{"compound": "cubic Al3BP4", "space_group": "P-43m", "method": "PET-OMAD-S (machine-learned potential)", "enthalpy of formation [eV per atom]": -0.39}
{"compound": "tetragonal KMg2InP", "space_group": "P4/nmm", "method": "r²SCAN+rVV10", "enthalpy of formation [eV per atom]": -0.47}
{"compound": "rhombohedral Ti2Ta3WOs4", "space_group": "R-3m", "method": "PBE", "enthalpy of formation [eV per atom]": -0.46}
{"compound": "orthorhombic Ca2PtZn", "space_group": "Amm2", "method": "BLYP", "enthalpy of formation [eV per atom]": -0.87}
{"compound": "MnNiZn", "space_group": "I4mm", "method": "r2SCAN", "enthalpy of formation [eV per atom]": -0.21}
{"compound": "monoclinic KWO2N", "space_group": "C2/c", "method": "r²SCAN+rVV10", "enthalpy of formation [eV per atom]": -1.78}
{"compound": "monoclinic Li3Zn2B2O5(BO3)", "space_group": "Cm", "method": "r2SCAN", "enthalpy of formation [eV per atom]": -2.29}
{"compound": "monoclinic LiBS4", "space_group": "C2/c", "method": "r2SCAN", "enthalpy of formation [eV per atom]": -0.54}